Computed values

amorphous Al1O0.6N0.6 on InP
functional: r²SCAN with hybrid band edges
remark: a learned potential made the glass; this method failed its lab check
band offset CBM(Al₁O₀.₆N₀.₆) − CBM(InP): 2.004 eV
band offset VBM(InP) − VBM(Al₁O₀.₆N₀.₆): 1.364 eV

Ta (100) [Im3̄m] deposited on ZnP₂ (001) [P4₃2₁2]
functional: r²SCAN+rVV10 with HSE06 band edges
remark: this method failed a lab check: a barrier's change between two metals on one substrate
E_c − E_F at the interface: 0.98 eV
E_F − E_v at the interface: 1.14 eV

P63/mmc Ru(10-10) on C2/c Ba2ZnO3(001)
functional: r²SCAN+rVV10 with HSE06 band edges
remark: this method failed a lab check: a barrier's change between two metals on one substrate
E_c − E_F at the interface: 1.68 eV
E_F − E_v at the interface: 2.79 eV

Cd₂SeTe (001) with a CaSn₃ overlayer
functional: r²SCAN with HSE06 band edges
remark: this method failed its lab check
E_c − E_F at the interface: -0.37 eV
E_F − E_v at the interface: 1.47 eV

Tl (0001) [P6₃/mmc] deposited on LaSb₅O₁₂ (101̄1) [R3̄m]
functional: r²SCAN+rVV10 with HSE06 band edges
remark: this method failed a lab check: a barrier's change between two metals on one substrate
E_c − E_F at the interface: 1.22 eV
E_F − E_v at the interface: 3.49 eV

amorphous Zn0.9Al0.1O1.05 on 4H-SiC
functional: r²SCAN with hybrid band edges
remark: a learned potential made the glass; this method failed a lab check: barrier for electrons
band offset CBM(Zn₀.₉Al₀.₁O₁.₀₅) − CBM(4H-SiC): -1.734 eV

Ti dopant on the interfacial Ni site of the NiSi₂(001)/Si(001) contact, 1.69×10¹⁴ per cm²
functional: r²SCAN
remark: another sort of site lies lower; an idealized interface; this method failed its lab check
Schottky barrier height for electrons: 0.17 eV
hole barrier height: 0.61 eV

LuPd (110) [Pm3̄m] deposited on LiBr (110) [Fm3̄m], lattice match 2
functional: r²SCAN+rVV10 with HSE06 band edges
remark: this method failed a lab check: a barrier's change between two metals on one substrate
E_c − E_F at the interface: 2.12 eV
E_F − E_v at the interface: 4.01 eV

Sn (100)/BaO-ended BaTiO₃ (001) interface
functional: r²SCAN+rVV10 with HSE06 band edges
remark: the interface didn't stay intact
E_c − E_F at the interface: 1.44 eV

TaS₂/α-In₂Se₃ monolayer (octahedral In down) contact
functional: r²SCAN+rVV10 with HSE06 band edges
remark: this method failed a lab check: a barrier's change between two contacts, against spectra
E_c − E_F at the interface: 0.656 eV
E_F − E_v at the interface: 0.882 eV

Pm-3m LuPd(111) on Pnma SrCaGe(001)
functional: r²SCAN+rVV10 with HSE06 band edges
remark: this method failed a lab check: a barrier's change between two metals on one substrate
E_c − E_F at the interface: 0.63 eV
E_F − E_v at the interface: 0.23 eV

AlGaSb₂ (001) with a K overlayer
functional: r²SCAN with HSE06 band edges
remark: this method failed a lab check: a barrier's change between two contacts on one III–V crystal; this method failed a lab check: a barrier's change between two nitrides or other such compounds on Si or Ge
E_c − E_F at the interface: 0.15 eV
E_F − E_v at the interface: 0.69 eV

RuAl on InP(001)
functional: r²SCAN with HSE06 band edges
remark: this method failed a lab check: a barrier's change between two contacts on one III–V crystal; this method failed a lab check: a barrier's change between two nitrides or other such compounds on Si or Ge
E_c − E_F at the interface: 0.34 eV
E_F − E_v at the interface: 0.99 eV

MoSi₂ (110) [I4/mmm] deposited on ZnTiO₃ (0001) [R3̄]
functional: r²SCAN+rVV10 with HSE06 band edges
remark: this method failed a lab check: a barrier's change between two metals on one substrate
E_c − E_F at the interface: 2.02 eV
E_F − E_v at the interface: 2.74 eV

GaP (110) with an In overlayer
functional: r²SCAN with HSE06 band edges
remark: this method failed a lab check: a barrier's change between two contacts on one III–V crystal; this method failed a lab check: a barrier's change between two nitrides or other such compounds on Si or Ge
E_c − E_F at the interface: 1.59 eV
E_F − E_v at the interface: 0.64 eV
observed: In on GaP: Schottky barrier for holes = 1.04 eV ((110) face, laterally homogeneous, image-force corrected, I/V)

GaP (001) with an ErAs overlayer
functional: r²SCAN with HSE06 band edges
remark: this method failed a lab check: a barrier's change between two contacts on one III–V crystal; this method failed a lab check: a barrier's change between two nitrides or other such compounds on Si or Ge; 4f levels left out
E_c − E_F at the interface: 1.05 eV
E_F − E_v at the interface: 1.18 eV